Computed values

Hg2SeTe (space group R-3m, #166)
functional: DFT (PBE)
volume of the conventional unit cell (hexagonal axes): 320.8 Å³
number of formula units Z: 3
volume per atom: 26.73 Å³

HfYZn2 (space group P4/mmm, #123)
functional: DFT (LDA)
volume of the unit cell (Z = 1): 74.55 Å³

AsCsO8V2 (space group P-3, #147)
functional: DFT (r2SCAN)
unit cell volume (12 atoms): 193.6 Å³
volume per atom: 16.13 Å³

BeCd3SeTe3 (space group Amm2, #38)
functional: MACE-MPA-0 (machine-learned potential)
conventional cell volume: 497.2 Å³
number of formula units Z: 2

IrPd3Yb2 (space group R-3m, #166)
functional: DFT (r2SCAN)
remark: doubtful: two programs disagree under PBEsol
volume of the conventional unit cell (hexagonal axes): 319.7 Å³
number of atoms in the cell: 18

GeMg4SSe4 (space group Cm, #8)
functional: PET-OMAD-S (machine-learned potential)
cell volume (20 atoms): 399.8 Å³

O4SiTi (space group Cmmm, #65)
functional: SevenNet-l3i5 (machine-learned potential)
cell volume: 112.0 Å³
number of atoms in the cell: 12

RbLiGeF6 (space group P312)
functional: hybrid DFT (HSE06)
unit cell volume: 141.9 Å³
number of atoms in the cell: 9
volume per atom: 15.77 Å³

BNi6Sn2 (space group Fm-3m, #225)
functional: GAM
volume of the conventional unit cell (36 atoms): 437.8 Å³

AgCoTe4 (space group P2/m, #10)
functional: DFT (r2SCAN)
volume of the conventional unit cell: 155.6 Å³
number of atoms in the cell: 6

CdClI (space group C2/m, #12)
functional: r2SCAN+rVV10
conventional cell volume (Z = 4): 366.6 Å³
volume per atom: 30.55 Å³

C3GeSi3Sn (space group Pmm2, #25)
functional: MACE-MPA-0 (machine-learned potential)
unit cell volume: 113.2 Å³
number of atoms in the cell: 8

Au2Ga2InSn (space group R3m, #160)
functional: r2SCAN+rVV10
cell volume V (hexagonal axes, 18 atoms): 387.4 Å³

CaCd2P2 (space group P-3m1, #164)
functional: DFT (LDA)
unit-cell volume (5 atoms): 104.6 Å³

BeCo4Pd6Pt4 (space group I4/mmm, #139)
functional: DFT (PBEsol)
unit cell volume (30 atoms): 395.7 Å³

BaIrO6SrTa (space group F-43m, #216)
functional: DFT (r2SCAN)
unit-cell volume: 522.0 Å³
number of formula units Z: 4

α-IrLi2O3 (space group C2/m, #12)
functional: hybrid DFT (HSE06)
conventional cell volume (Z = 4): 218.4 Å³
volume per atom: 9.100 Å³

Ge3IrLa (space group I4mm, #107)
functional: DFT (r2SCAN)
cell volume V: 199.9 Å³
number of formula units Z: 2

CaMg2Sb2 (space group P-3m1)
functional: hybrid DFT (HSE06)
unit cell volume: 142.2 Å³
number of formula units Z: 1

ordered AuBr0.5I0.5 (space group P-42_1m, #113)
functional: PET-MAD-S 1.6+D3(BJ) (machine-learned potential)
cell volume V (8 atoms): 235.3 Å³

Cu2O4PbZn (space group P-3m1, #164)
functional: DFT (PBE)
remark: doubtful
volume of the conventional unit cell: 120.0 Å³
number of formula units Z: 1
volume per atom: 15.00 Å³

CLiN (space group Pnma, #62)
functional: DFT (r2SCAN)
cell volume (12 atoms): 209.5 Å³

Al3Os4Ta (space group Pmma, #51)
functional: DFT (r2SCAN)
cell volume: 229.4 Å³
number of formula units Z: 2

MoTcTi2 (space group Fm-3m, #225)
functional: DFT (PBEsol)
conventional cell volume: 237.1 Å³
number of atoms in the cell: 16

LaRh (space group Cmcm)
functional: PET-OMATPES (a learned potential that was trained on r2SCAN), at its own relaxed structure and not DFT's
conventional cell volume (Z = 4): 189.6 Å³
volume per atom: 23.70 Å³

Rh3Sb (space group Pm-3m, #221)
functional: DFT (PBEsol)
unit cell volume (4 atoms): 60.03 Å³

B4Co6Li (space group P-6m2, #187)
functional: DFT (PBE)
unit cell volume: 94.95 Å³
number of atoms in the cell: 11

C3N2Ti6 (space group C2/m, #12)
functional: DFT (r2SCAN)
unit cell volume: 237.0 Å³
number of atoms in the cell: 22

Co4Ga4TaTi3 (space group Pmm2, #25)
functional: DFT (PBEsol)
unit cell volume (Z = 1): 160.4 Å³

Co3O14P4 (space group P-1, #2)
functional: r2SCAN+U
conventional cell volume: 264.0 Å³
number of formula units Z: 1

C10H10AuN2Te8 (space group P-1)
functional: rVV10
volume of the unit cell (Z = 2): 1112 Å³

tetragonal FLaO (space group P4/nmm, #129)
functional: SevenNet-l3i5+D3(BJ) (machine-learned potential)
unit-cell volume (6 atoms): 96.16 Å³